Calculated properties

DFT (r2SCAN) predicts that FeB-type YPt (space group Pnma) has a net magnetic moment of 0.00 μB per formula unit.
r2SCAN+rVV10 predicts that monoclinic copper mercury indium selenide CuHg₂InSe₄ (space group Cm) has a net magnetic moment of 0.00 μB per formula unit.
DFT (PBE) gives LiAlSi (space group F-43m) a net magnetic moment of 0.00 μB per formula unit.
r2SCAN+U predicts that monoclinic sodium iron palladium oxide NaFePd₂O₆ (space group P2₁/m) has a net magnetic moment of 0.00 μB per formula unit.
DFT (r2SCAN) gives Zn2Ge2Sb3P (space group C2) a net magnetic moment of 0.00 μB per formula unit.
r2SCAN+rVV10 gives CaGeP2S6 (space group R3) a net magnetic moment of 0.00 μB per formula unit.
DFT (r2SCAN) predicts that rhombohedral intermetallic Sr₅Ru₃ (space group R3̄m) has a net magnetic moment of 0.70 μB per formula unit.
DFT (r2SCAN) predicts that rhombohedral RbGeH₃ (space group R3m) has a net magnetic moment of 0.00 μB per formula unit.
DFT (PBE) gives tetragonal intermetallic GdPt₈ (space group I4/mmm) a net magnetic moment of 0.00 μB per formula unit.
r2SCAN+rVV10 predicts that orthorhombic CuHgSbSe₂S (space group Cmc2₁) has a net magnetic moment of 0.00 μB per formula unit.
DFT (r2SCAN) gives triclinic strontium titanium fluoride Sr₃Ti₄F₁₈ (space group P1̄) (remark: the magnetic order is undecided) a net magnetic moment of 4.0 μB per formula unit.
DFT (r2SCAN) predicts that rhombohedral lead gadolinium oxide PbGd₈O₁₃ (space group R3̄m) has a net magnetic moment of 0.00 μB per formula unit.
DFT (r2SCAN) gives tetragonal Zn₂TeS (space group I4̄2d) a net magnetic moment of 0.00 μB per formula unit.
DFT (PBEsol) predicts that NiBi2O6 (space group P42/mnm) (remark: doubtful; other calculations of this phase find no net moment) has a net magnetic moment of 1.23 μB per formula unit.
hybrid DFT (HSE06) predicts that monoclinic strontium niobium oxide SrNb₂O₆ (space group C2/c) has a net magnetic moment of 0.00 μB per formula unit.
DFT (r2SCAN) gives orthorhombic silver iridium oxide AgIr₃O₈ (space group Cmmm) a net magnetic moment of 0.00 μB per formula unit.